compound; space group; case; theory; remark; result
Ag3NSeO3; R3c, #161; N vacancy (V_N); r²SCAN with HSE06 band edges; Its formation energy is below zero at every Fermi level, so either the crystal takes up this defect in bulk, or a competing phase that would limit it isn't listed; "unpaired electrons (charge +1) 0.00; unpaired electrons (charge 0) 1; unpaired electrons (charge -1) 0.00"
HfSiO4; I41/amd, #141; vacancy–Ti defect pair (V_O–Ti_Hf); r2SCAN; some electrons of Ti_Hf–v_O(-3) may be the host's own; binding energy (positive if they attract) (Ti_Hf(-1) + v_O(-2) → Ti_Hf–v_O(-3)) 0.47 eV
Ca2ScRh7P3; I-4m2; neutral Ca vacancy, 26-atom cell, from the pure elements; r2SCAN; -; defect formation energy 4.03 eV
Ca3Zn4Ga2; C2/m, #12; -; r2SCAN; metallic, and in good metals electrons carry most of the heat; "bulk over shear modulus 1.36; longitudinal sound speed 4.56 km/s; transverse sound speed 2.78 km/s; mean sound speed 3.07 km/s; Debye temperature 331 K; minimum lattice thermal conductivity 0.74 W/(m K)"
CaYF5; C2/c, #15; -; r2SCAN; -; volume 12.6 Å³/atom
CrMnIr6; P-6m2, #187; -; r2SCAN; -; states at the Fermi level 0.73 per eV per atom
Tb3ONSe2; C2/m, #12; antisite Se on the N sublattice (Se_N); HSE06; 4f levels left out; "transition level above valence band (+1/0) 2.88 eV; transition level below conduction band (+1/0) 0.06 eV"
B1 MgO; -; Ti–N defect pair (Ti_Mg–N_O); r2SCAN; -; "binding energy (positive if they attract) (N_O(0) + Ti_Mg(+2) → N_O–Ti_Mg(+2)) 0.37 eV; binding energy (positive if they attract) (N_O(-1) + Ti_Mg(+2) → N_O–Ti_Mg(+1)) 2.44 eV; binding energy (positive if they attract) (N_O(-1) + Ti_Mg(+1) → N_O–Ti_Mg(0)) 1.47 eV; binding energy (positive if they attract) (N_O(-1) + Ti_Mg(0) → N_O–Ti_Mg(-1)) 0.25 eV"
Li3LaBi2; P-3m1, #164; -; r2SCAN; -; "hole mass (in the ab plane) 1.1 m_e; hole mass (along c) 0.15 m_e"
BaAgGe; Imm2; -; r2SCAN; -; "wavelength (dip in reflectance) 410 nm; reflectance (dip in reflectance) 47 %"
Ba2HFCl2; P-4m2, #115; -; PBEsol; -; "elastic constant C33 59.00 GPa; elastic constant C44 20.24 GPa; Poisson's ratio (Hill average) 0.298; longitudinal speed of sound in a polycrystal 3.945 km/s; transverse speed of sound in a polycrystal 2.114 km/s; elastic Debye temperature 249.9 K"
bixbyite In2O3; -; Sn–F defect pair (Sn_In–F_O); HSE06; -; binding energy (positive if they attract) (F_O(+1) + Sn_In(+1) → F_O–Sn_In(+2)) -0.60 eV
CuCo4InSe8; F-43m, #216; -; r2SCAN; -; volume 19.0 Å³/atom
NiIrCu2; C2/m, #12; -; r2SCAN; -; "elastic constant (C44) 126 GPa; elastic constant (C55) 70.5 GPa; elastic constant (C66) 64.0 GPa; elastic constant (C15) 22.7 GPa; elastic constant (C25) 17.1 GPa; elastic constant (C35) -55.1 GPa"
Ga2SbP; P-4m2, #115; -; r²SCAN+rVV10 and r²SCAN; -; "strongest infrared line 321 cm-1; strongest infrared line's intensity 609 km/mol; total infrared intensity 940 km/mol; highest polar longitudinal frequency 345 cm-1"
Ba3Lu2WO9; P-3m1, #164; -; r2SCAN; -; "electrons per atom (filled shells, W 5d) 3.1; band centre from the valence band top (filled shells, W 5d) -4.73 eV; electrons per atom (filled shells, O 2p) 5.1; band centre from the valence band top (filled shells, O 2p) -2.28 eV"
SrBi(BO3)2; C2/c, #15; -; r2SCAN; -; bulk modulus 90 GPa
Tb2S3; Pnma, #62; -; r2SCAN; -; mean electron mass 0.39 m_e
Ca2Pd6SiB; R-3m; -; r2SCAN; -; "absorption of a small sphere in water (400 to 700 nm) 21 μm²/μm³; absorption of a small sphere in water (700 to 1350 nm) 8.2 μm²/μm³"
Ag2MnGeTe4; I-42m, #121; -; r²SCAN+rVV10; -; bulk modulus 46 GPa
Ba2Zn3In4Sn; P-4m2, #115; -; r2SCAN; -; "field gradient Vzz (Ba) -3.49 ×10²¹ V/m²; field gradient's asymmetry (Ba) 0.89; quadrupole coupling size (Ba) 19.9 MHz; highest NQR line (Ba) 11.2 MHz; field gradient Vzz (Sn) -10.5 ×10²¹ V/m²; field gradient's asymmetry (Sn) 0.00"
K2C6F; P-3m1; -; r²SCAN, from the optical spectrum; -; plasma energy of the free electrons 4.12 eV
2H-WS2; P63/mmc, #194; Hf on the W site (Hf_W); r²SCAN+rVV10 with HSE06 band edges; -; "zero phonon line (hole capture at charge -2) 0.82 eV; relaxation energy (hole capture at charge -2) 0.01 eV; emission peak if radiative (hole capture at charge -2) 0.81 eV; emission width at 300 K (hole capture at charge -2) 0.06 eV"
ScTiIn; Cmcm; -; r2SCAN; -; "plasma frequency 1.79 eV; rms Fermi velocity 2.31 ×10⁵ m/s; resistivity times mean free path 39.8 ×10⁻¹⁶ Ω m²; lowest plasma frequency 1.43 eV; highest plasma frequency 2.24 eV; resistivity times mean free path along best axis 29.5 ×10⁻¹⁶ Ω m²"